Q: What does r²SCAN give for the (110) surface of In2Al3P5 in Cmc21?
A: The surface energy γ is 0.81 J m⁻².

Task: estimate the r²SCAN+rVV10 result for the (0001) surface of SnSb2Te4 in R-3m.
Answer: surface energy γ 0.16 J m⁻²

Task: estimate the r²SCAN result for the (10-1) surface of Ba3Al3N5 in C2/c (remark: may be polar).
Answer: surface energy γ 0.93 J m⁻²

Q: What does MACE-MPA-0 (machine-learned potential) give for the (11-20) surface of Mn3Fe2Co2 in R-3m (4.8 Å slab)?
A: The surface energy γ is 2.61 J m⁻².

Task: estimate the r²SCAN result for the (110) surface of MgHfZn2 in Fm-3m (6.9 Å film).
Answer: surface energy γ 1.39 J m⁻²

Task: estimate the r²SCAN result for the (110) surface of SnO(SO4) in C2/c (O termination above OS).
Answer: surface energy γ 0.45 J m⁻²

Q: What does r²SCAN give for the (100) surface of Dy2ZrS5 in Pnma (a half layer of Zr2S2 termination above 2 S)?
A: The surface energy γ is 1.04 J m⁻².

Task: estimate the r²SCAN result for the (10-11) surface of tricalcium dinitride in P-3m1 (14.8 Å slab).
Answer: surface energy γ 0.77 J m⁻²